Rh3Zn2Sb (space group P-3m1)
functional: PBEsol+SOC
DOS within ~0.2 eV of EF: 0.576 states/eV per atom